Task: estimate the r2SCAN+U result for CuO4V in C2/c.
Answer: conventional cell volume (Z = 4) 297.8 Å³

Task: estimate the rSCAN result for AlZn3 in Pm-3m.
Answer: conventional cell volume 59.40 Å³ and number of formula units Z 1

Q: What does DFT-PBEsol give for N2NbTi in P4/mmm?
A: The conventional cell volume is 39.73 Å³ and the number of atoms in the cell is 4.

Q: What does DFT (r2SCAN) give for Ag2TcZn in P4/nmm?
A: The conventional cell volume is 251.0 Å³ and the number of atoms in the cell is 16.

Q: What does PET-MAD-S 1.6 (machine-learned potential) give for CsSbF4 in C2?
A: The conventional cell volume is 262.7 Å³ and the number of atoms in the cell is 12.

Task: estimate the DFT (r2SCAN) result for lithium fluorosilicate (Li2SiF6) in P312.
Answer: conventional cell volume (9 atoms) 87.21 Å³

Q: What does DFT (r2SCAN) give for Zn2SnSiN4 in I-4?
A: The conventional cell volume is 188.2 Å³, the number of formula units Z is 2 and the volume per atom is 11.76 Å³.

Q: What does r2SCAN+rVV10 give for As8K5Na3Pt4 in Pmm2?
A: The conventional cell volume is 496.8 Å³ and the number of formula units Z is 1.

Q: What does r2SCAN+SOC give for Ag2BaPbZn in Imm2?
A: The conventional cell volume (Z = 2) is 257.1 Å³ and the volume per atom is 25.71 Å³.

Task: estimate the r2SCAN+rVV10 result for BH8N in Pma2.
Answer: conventional cell volume (20 atoms) 133.6 Å³

Task: estimate the MACE-MPA-0 (machine-learned potential) result for Ba2MgSeO6 in Fm-3m.
Answer: conventional cell volume (Z = 4) 525.8 Å³ and volume per atom 13.14 Å³

Q: What does r2SCAN+rVV10 give for Cl5Cs3I2Sn2 in I4/mmm?
A: The conventional cell volume is 907.7 Å³ and the number of atoms in the cell is 24.

Q: What does DFT-PBEsol give for germanium (Ge) in R-3m?
A: The conventional cell volume (hexagonal axes) is 56.96 Å³ and the number of atoms in the cell is 3.

Task: estimate the PET-OMAD-S (machine-learned potential) result for Ti3Sn in Pm-3n.
Answer: conventional cell volume (8 atoms) 138.2 Å³

Q: What does DFT (r2SCAN) give for Cu2HgO4Si in Pmn21?
A: The conventional cell volume is 192.0 Å³ and the number of atoms in the cell is 16.

Q: What does DFT (r2SCAN) give for FeNi2Re in Cmcm?
A: The conventional cell volume is 186.7 Å³, the number of atoms in the cell is 16 and the volume per atom is 11.67 Å³.